Task: estimate the r²SCAN result for TaRhO4 [I41md, No. 109].
Answer: electron self-trapping energy 0.17 eV and depth of the self-trapped electron's level 0.78 eV

Q: What does r²SCAN give for quartz-type gallium arsenate (remark: no self-trapped carrier was found)?
A: The electron self-trapping energy is 0.00 eV.